DFT results

[DFT-PBEsol] rutile PtO₂: volume of the conventional unit cell (6 atoms) = 65.19 Å³